Within r2SCAN+rVV10, Lu(HSeO3)(SeO3)·2H2O in P212121 is found to have an electrons per atom (filled shells, Se 4p) of 2.1, a band centre from the valence band top (filled shells, Se 4p) of -4.56 eV, an electrons per atom (filled shells, O 2p) of 4.9 and a band centre from the valence band top (filled shells, O 2p) of -2.69 eV. Within r2SCAN+rVV10, C2H8N4O4S2 in P-1 is found to have an electrons per atom (filled shells, N 2p) of 3.8, a band centre from the valence band top (filled shells, N 2p) of -6.10 eV, an electrons per atom (filled shells, S 3p) of 2.8 and a band centre from the valence band top (filled shells, S 3p) of -2.63 eV. La3Au4Al7 in C2/m was studied in DFT-r2SCAN, where its electrons per atom (filled shells, La 5d) equals 2.4, its band centre from the Fermi level (filled shells, La 5d) equals -2.52 eV, its electrons per atom (filled shells, La 4f) equals 0.2, its band centre from the Fermi level (filled shells, La 4f) equals -2.04 eV, its electrons per atom (filled shells, Au 5d) equals 9.5 and its band centre from the Fermi level (filled shells, Au 5d) equals -5.50 eV. Within DFT-r2SCAN, BaGaF6 in R-3m is found to have an electrons per atom (filled shells, F 2p) of 5.6 and a band centre from the Fermi level (filled shells, F 2p) of -1.41 eV. Within DFT-r2SCAN, Sr2YAu4Ga3 in P-4m2 is found to have an electrons per atom (filled shells, Ga 4p) of 2.7 and a band centre from the Fermi level (filled shells, Ga 4p) of -2.73 eV. La4RuPd2 in C2/m was studied in DFT-r2SCAN, where its electrons per atom (filled shells, La 5d) equals 2.1, its band centre from the Fermi level (filled shells, La 5d) equals -1.92 eV, its electrons per atom (filled shells, La 4f) equals 0.2, its band centre from the Fermi level (filled shells, La 4f) equals -1.93 eV, its electrons per atom (filled shells, Ru 4d) equals 7.4 and its band centre from the Fermi level (filled shells, Ru 4d) equals -2.06 eV. Within DFT-r2SCAN, BaGeF6 in R-3 is found to have an electrons per atom (filled shells, F 2p) of 5.7 and a band centre from the valence band top (filled shells, F 2p) of -1.61 eV. Within DFT-r2SCAN, Mg2In3Sn in Fmmm is found to have an electrons per atom (filled shells, Sn 5p) of 3.0 and a band centre from the Fermi level (filled shells, Sn 5p) of -2.87 eV.